First-principles data

* Y5ScN6 in C2/m, interstitial Sc: r2SCAN with HSE06 band edges (remark: further charges may be stable) (+3/+2) charge transition level above the VBM 1.06 eV, (+3/+2) charge transition level below the CBM 0.01 eV, (+2/+1) charge transition level above the VBM 1.06 eV, (+2/+1) charge transition level below the CBM 0.00 eV, (+1/0) charge transition level above the VBM 1.07 eV, (+1/0) charge transition level below the CBM 0.00 eV
* C9H18N4O2 in #2: r2SCAN+rVV10 shifted to the HSE06 gap refractive index in the long-wavelength limit 1.63, electronic contribution to the dielectric constant 2.67, refractive index at a wavelength of 589 nm 1.65, zero-frequency electronic birefringence Δn(0) 0.081, optical anisotropy Δn (589 nm) 0.086, Abbe number V_d 53
* WSe2 in #194, Ni interstitial: r2SCAN+rVV10, against HSE06's band edges (remark: relaxed again to a volume 9% larger than its try's) donor CTL below the CB minimum 1.34 eV, trap depth of the deepest defect level, relative to the nearest band edge 0.16 eV
* Au2GeTe2 in #14: r2SCAN+rVV10 K/G 4.12, v_l 2.15 km/s, transverse sound velocity 0.92 km/s, average sound velocity 1.04 km/s, Debye temperature 101 K, amorphous limit of the lattice thermal conductivity 0.24 W/mK